Calculated properties

LiGaSi₂O₆ clinopyroxene (space group C2/c, No. 15) by r2SCAN meta-GGA → elastic shear modulus 70 GPa, E-modulus 178 GPa
tetragonal MnAlO₄ (space group I4₁md, No. 109) by r²SCAN+U → elastic shear modulus 108 GPa, E-modulus 278 GPa, Poisson's coefficient ν 0.29, calculated density 4.42 g/cm3, K 221 GPa, universal elastic anisotropy index 1.7
VO2F (space group Cc) by r2SCAN meta-GGA → elastic shear modulus 42.5 GPa, E-modulus 85.9 GPa, Poisson's coefficient ν 0.01, calculated density 3.47 g/cm3, K 23.7 GPa, universal elastic anisotropy index 2.0
tetragonal ScZr₂In (space group I4/mmm, No. 139) by r2SCAN meta-GGA → elastic shear modulus 46 GPa, E-modulus 117 GPa
ErMnGe (space group Pnma) by r2SCAN meta-GGA → elastic shear modulus 56 GPa, E-modulus 138 GPa
monoclinic Y₄RuIr (space group C2/c, No. 15) by r2SCAN meta-GGA → elastic shear modulus 23.8 GPa, E-modulus 63.7 GPa, Poisson's coefficient ν 0.34, calculated density 7.14 g/cm3, K 66.0 GPa, universal elastic anisotropy index 1.2
orthorhombic Ca₂RhPtSn₄ (space group Amm2, No. 38) by r2SCAN meta-GGA → elastic shear modulus 35.0 GPa, E-modulus 90.6 GPa, Poisson's coefficient ν 0.29, calculated density 7.83 g/cm3, K 71.0 GPa, universal elastic anisotropy index 1.0
tetragonal Nb₅Fe₄Si₄ (space group I4/m, No. 87) by r2SCAN meta-GGA → elastic shear modulus 98.8 GPa, E-modulus 253 GPa, Poisson's coefficient ν 0.28, calculated density 7.10 g/cm3, K 192 GPa, universal elastic anisotropy index 0.22
triclinic Sr₅Bi₃O₁₂ (space group P-1, No. 2) by r2SCAN meta-GGA → elastic shear modulus 54.1 GPa, E-modulus 140 GPa, Poisson's coefficient ν 0.29, calculated density 6.75 g/cm3, K 111 GPa, universal elastic anisotropy index 0.21
rhombohedral Mg₂Ti₂Ir₃ (space group R-3m, No. 166) by r2SCAN meta-GGA → elastic shear modulus 61.8 GPa, E-modulus 161 GPa, Poisson's coefficient ν 0.31, calculated density 10.2 g/cm3, K 137 GPa, universal elastic anisotropy index 0.39
SrCa2Pd2 (space group P4/mbm) by r2SCAN meta-GGA → elastic shear modulus 19.4 GPa, E-modulus 50.1 GPa, Poisson's coefficient ν 0.30, calculated density 4.73 g/cm3, K 40.6 GPa, universal elastic anisotropy index 0.23
rhombohedral Cu₂Cd₃P₁₀ (space group R3m, No. 160) by r2SCAN meta-GGA → elastic shear modulus 47 GPa, E-modulus 115 GPa